HSE06@PBE run on ZnTe finished: computed E_gap = 2.20 eV; vs observed: band gap = 2.25 eV (sphalerite, at Γ)
MS2 run on calcite CaCO3 (R-3c) finished: computed E_gap = 5.64 eV
DFT-HSE06 run on tetragonal UCs2O4 (I4/mmm, #139) finished: computed E_gap = 3.65 eV
GW (G0W0@PBE) run on MgO finished: computed E_gap = 7.21 eV; vs observed: band gap = 7.7 eV (rock salt)
DFT (LDA) run on vacancy-ordered double perovskite SnRb2Br6 (Fm-3m, #225) finished: computed E_gap = 0.98 eV
r2SCAN+rVV10 run on MgAl2GeSb4 (I-4) finished: computed E_gap = 0.30 eV
DFT-r2SCAN run on trigonal Ni4Co3Ge4 (P3m1, #156), (11-20) in-plane biaxial strain of +1% finished: computed E_gap = 0.00 eV
DFT-r2SCAN run on tetragonal CuMn2RbAs2 (I4/mmm, #139) finished: computed E_gap = 1.04 eV